* Zr₃Co₃Ga (No. 63): anisotropic Eliashberg theory in r2SCAN superconducting temperature by anisotropic Eliashberg theory in r2SCAN 1.1 K
* KLa₂Sc₂Ru₂As₂O₅ (No. 139): anisotropic Eliashberg theory in r2SCAN superconducting temperature by anisotropic Eliashberg theory in r2SCAN 0.0 K